Simulation summary

| Formula | Symmetry | Functional | Remark | Result |
|---|---|---|---|---|
| LiLa2IrO6 | P21/c | r²SCAN | - | conventional cell volume (20 atoms) 246.6 Å³; volume per atom 12.33 Å³ |
| rock salt BZr | - | r²SCAN | - | cell volume (8 atoms) 118.5 Å³ |
| CoFeLaO₆ | P312 | r²SCAN | - | unit cell volume (9 atoms) 106.9 Å³; volume per atom 11.88 Å³ |
| HgSSe₂Zn₂ | P3m1 | PBEsol | - | volume of the unit cell (6 atoms) 139.4 Å³ |
| CaMgP2Se6 | R3 | HSE06+D3 | - | unit cell volume (hexagonal axes, Z = 3) 781.4 Å³; volume per atom 26.05 Å³ |
| Pb3HfTiO7 | I4mm | PBEsol | - | volume of the conventional unit cell (Z = 2) 339.2 Å³; volume per atom 14.13 Å³ |
| LaRh₂Zn₃ | P6/mmm | r²SCAN | - | volume of the conventional unit cell 104.6 Å³; number of formula units Z 1; volume per atom 17.44 Å³ |
| CuPdTi₄ | P4/mmm | vdW-DF3-opt1 | - | unit-cell volume (Z = 1) 91.54 Å³ |
| HfZrTi2O8 | C222 | PET-MAD-S 1.6 (machine-learned potential) | - | conventional cell volume 306.8 Å³; number of formula units Z 2 |
| LaRh2Si2 | I4/mmm | PBEsol | - | unit cell volume (Z = 2) 171.4 Å³ |
| AlGaIn₂N₄ | Amm2 | revTPSS | - | unit-cell volume 212.1 Å³; number of formula units Z 2 |
| AlIn₃P₄ | Pm | BEEF-vdW | - | conventional cell volume 200.6 Å³; number of atoms in the cell 8 |
| BiCsGeMg₃ | P4/nmm | HSE06 | - | unit cell volume (Z = 2) 357.0 Å³ |
| Al₃InS₄ | P2/m | r2SCAN+rVV10 | - | unit cell volume 375.7 Å³; number of formula units Z 2 |
| BaHf₂O₆Sr | P4/mmm | PBEsol | - | volume of the conventional unit cell 142.0 Å³; number of formula units Z 1 |
| Ag₂AlGaZr₂ | P6̄m2 | PBEsol | doubtful: it relaxed to a cell whose proportions differ from the given one's by over 8% | unit cell volume 107.7 Å³; number of atoms in the cell 6; volume per atom 17.94 Å³ |
| SmIr3B2 | P6/mmm | r²SCAN | - | cell volume V (Z = 1) 81.36 Å³ |
| Ta2W4C3N3 | P3m1 | r2SCAN+D3(BJ)-ATM+SOC | - | unit cell volume 126.1 Å³; number of atoms in the cell 12 |
| GeHg₂Se₄ | I4̄ | r2SCAN+rVV10 | - | unit-cell volume 370.2 Å³; number of formula units Z 2; volume per atom 26.44 Å³ |
| Cl₅NaSn₂ | I4/mcm | r2SCAN+rVV10 | - | unit-cell volume 815.0 Å³; number of atoms in the cell 32 |
| Pt8Ga2Ge | C2/m | r²SCAN | - | cell volume V (22 atoms) 342.8 Å³ |
| SeSr₃Te₂ | P6̄m2 | PET-OMat-S (machine-learned potential) | - | unit cell volume (6 atoms) 216.0 Å³ |
| As₂Na₂OTi₂ | I4/mmm | r²SCAN | - | volume of the unit cell 251.4 Å³; number of atoms in the cell 14; volume per atom 17.96 Å³ |
| La2PtGa10 | I4/mmm | r²SCAN | - | unit cell volume 507.8 Å³; number of formula units Z 2 |
| bcc Au | - | PBE | - | cell volume (2 atoms) 36.02 Å³ |
| β-NNb₂ | P3̄1m | LAK | - | unit-cell volume 124.9 Å³; number of formula units Z 3 |
| Al₄CuRu₃ | Cmmm | r²SCAN | - | cell volume V 212.1 Å³; number of formula units Z 2 |
| Hf₂PtSi₂ | Immm | PET-OMat-S (machine-learned potential) | - | conventional cell volume (Z = 2) 167.0 Å³ |
| PdSr | P2₁/m | PBEsol | doubtful: it relaxed to a cell whose proportions differ from the given one's by over 8% | volume of the unit cell 104.9 Å³; number of atoms in the cell 4; volume per atom 26.23 Å³ |
| Cl₂F₄MoNa₂ | C2/m | r²SCAN | - | unit-cell volume (Z = 2) 332.5 Å³; volume per atom 18.47 Å³ |
| rock salt CTa | Fm3̄m | r²SCAN | - | unit cell volume (8 atoms) 89.17 Å³ |
| ScSe | P6̄m2 | SOGGA | - | unit cell volume (Z = 1) 39.44 Å³; volume per atom 19.72 Å³ |